First-principles data

Rb2BeF4 (Pnma); r2SCAN+rVV10; ρ: 3.82 g cm⁻³; E_compound − E_competing phases: -39 meV atom⁻¹; E_coh: 4.63 eV atom⁻¹
RbCuVS₄ (I4̄); r²SCAN; ρ: 3.12 g cm⁻³; E_coh: 3.92 eV atom⁻¹; density of states at the Fermi energy: 0.61 per eV per atom
Ti₄Rh (I4/m); GGA-PBE; ρ: 6.06 g cm⁻³; E_compound − E_competing phases: 16 meV atom⁻¹; E_coh: 5.73 eV atom⁻¹; density of states at the Fermi energy: 1.30 per eV per atom
Cs2Cd3Se4 (Ibam); r2SCAN+rVV10; ρ: 5.31 g cm⁻³; E_compound − E_competing phases: -49 meV atom⁻¹; E_coh: 2.87 eV atom⁻¹
HgPdPt₃S₅ (C2); r2SCAN+rVV10; ρ: 9.03 g cm⁻³; E_compound − E_competing phases: 25 meV atom⁻¹; E_coh: 4.33 eV atom⁻¹
Fe₅Co₇Si₈ (Pm); r²SCAN; ρ: 7.20 g cm⁻³; E_compound − E_competing phases: 56 meV atom⁻¹; E_coh: 5.04 eV atom⁻¹; density of states at the Fermi energy: 0.20 per eV per atom
TcH2 (P63mc); r²SCAN; ρ: 8.28 g cm⁻³; E_compound − E_competing phases: 264 meV atom⁻¹; E_coh: 3.43 eV atom⁻¹; density of states at the Fermi energy: 0.58 per eV per atom
CsLi₂TaS₄ (I4̄2m); r²SCAN; ρ: 3.58 g cm⁻³; E_coh: 4.33 eV atom⁻¹
CaCl₂ (Fm3̄m); GGA-PBEsol; ρ: 2.529 g cm⁻³; average nearest-neighbor distance: 2.871 angstrom; lattice parameter along the a axis: 6.631 angstrom; ⟨d⟩ from the Cl site to its 4 NNs: 2.871 angstrom [measured: CaCl2 (hydrophilite, Pnnm): density = 2.15 g/cm³]
W₄Si₈N₁₆Se₃ (P1); r2SCAN+rVV10; ρ: 5.58 g cm⁻³; E_coh: 6.10 eV atom⁻¹
NaB₂H₇ (P2₁2₁2); r²SCAN; ρ: 0.99 g cm⁻³; E_compound − E_competing phases: 47 meV atom⁻¹; E_coh: 3.21 eV atom⁻¹
La₂C (R3̄m); GGA-PBEsol; ρ: 6.033 g cm⁻³; average nearest-neighbor distance: 2.558 angstrom; lattice parameter along the a axis: 3.662 angstrom; c lattice constant: 20.61 angstrom; ⟨d⟩ from the La site to its 3 NNs: 2.558 angstrom
Rb2Ti3F14 (P321); r2SCAN+U; ρ: 3.10 g cm⁻³; E_compound − E_competing phases: 21 meV atom⁻¹
Ta2N3 (Cmcm); r²SCAN; ρ: 12.83 g cm⁻³; E_compound − E_competing phases: 97 meV atom⁻¹; E_coh: 7.25 eV atom⁻¹; density of states at the Fermi energy: 0.17 per eV per atom
Li2InGaS4 (Pc); r²SCAN; ρ: 3.16 g cm⁻³; E_compound − E_competing phases: 0 meV atom⁻¹; E_coh: 3.69 eV atom⁻¹
MgV2O6 (I4/mmm); GGA-PBEsol; ρ: 1.48 g cm⁻³